- CdAu2O4 (space group I4_1/a, no. 88): r2SCAN electron-phonon coupling strength calculated with r2SCAN for 0.05 added electrons per atom 0.511, logarithmic moment ω_log of the r2SCAN Eliashberg spectral function at a doping level of 0.05 e⁻/atom 23.3 meV, Tc (anisotropic, r2SCAN, 0.05 e⁻/atom doping) 3.8 K, Tc at 0.05 e/atom electron doping (r2SCAN) 2.9 K